DFT results

| Compound | Space group | Functional | Remark | Total magnetization per formula unit [μ_B] |
|---|---|---|---|---|
| trigonal PuCoPbO₆ | P-31c | r2SCAN+U | - | 0.00 |
| tetragonal zinc diselenide | P-42₁m | r2SCAN | - | 0.00 |
| tetragonal Ni₄Cr | I4/m | r2SCAN | - | 0.00 |
| tetragonal CuMn | P4/nmm | r2SCAN | - | 0.00 |
| orthorhombic Ti₄N₅ | Cmcm | r2SCAN | - | 0.00 |
| cubic In₆PtGe₂O₉ | Fm-3m | PBE | - | 0.00 |
| Fe7Ni2 | P-3m1 | r2SCAN-L | - | 20.17 |
| rhombohedral GeF₃ | R-3 | r2SCAN | - | 0.00 |
| hexagonal Ru₄GeSi | P-6m2 | r2SCAN | another spin order may be lower | 2.39 |
| ZnGa2Sb2Te | Imm2 | r2SCAN | - | 0.00 |
| tetragonal SnSiO₄ | I-4 | HSE06 | - | 0.00 |
| orthorhombic Li₂(OH)₂·H₂O | Ama2 | r2SCAN+rVV10 | - | 0.00 |
| Li3Au2I5 | C222 | r2SCAN+rVV10 | - | 0.00 |
| BaPr2NiO5 | Immm | r2SCAN | 4f moments left out | 0.00 |
| monoclinic Sn₂OI₂ | C2/m | HSE06 | - | 0.00 |
| rhombohedral PdRbF₃ | R-3m | HSE06 | - | 1.0 |
| C40 vanadium disilicide | P6₄22 | r2SCAN | - | 0.19 |
| triclinic Cu₅Cs₁₈O₆Te₆ | P1 | r2SCAN | the magnetic order is undecided | 1.00 |
| YPt7Al4 | I4/mmm | r2SCAN | - | 0.00 |
| tetragonal potassium hexabromostannate | P4/mnc | r2SCAN+rVV10 | - | 0.00 |
| rhombohedral CuLiF₂ | R-3m | r2SCAN | - | 0.00 |
| tetragonal MnNaKH₆ | P4/nmm | HSE06+SOC | another spin order may be lower | 3.00 |
| LaPt5As | R-3m | r2SCAN | - | 0.00 |
| cubic Zn₂Mn₆CN | Fm-3m | vdW-DF-C09 | another spin order may be lower | 15.30 |